DFT results

DFT-PBEsol run on YGaCu2O2Se2 in P4mm finished: cell volume (8 atoms) = 121.8 Å³, volume per atom = 15.22 Å³
DFT-r2SCAN run on Y₄Ta₃C₇ in R3̄m finished: cell volume (hexagonal axes, 42 atoms) = 569.5 Å³, volume per atom = 13.56 Å³
PET-OMAD-S (machine-learned potential) run on Ga₂Te₃ in Cc finished: cell volume (20 atoms) = 607.5 Å³
r2SCAN+U run on orthorhombic perovskite CaCrO₃ finished: cell volume (20 atoms) = 209.8 Å³
DFT-PBEsol run on Ta₃SbO₁₀ in Pmm2 finished: cell volume (Z = 1) = 193.4 Å³
rMS-RPBEl run on Nb₄SiCN₂ in Pmm2 finished: cell volume (Z = 1) = 100.3 Å³
PET-OMat-S (machine-learned potential) run on FeZn3Te4 in P-42m finished: cell volume (8 atoms) = 234.8 Å³, volume per atom = 29.35 Å³
vdW-DF3-opt1 run on rock salt SrTe in Fm3̄m finished: cell volume = 287.1 Å³, number of atoms in the cell = 8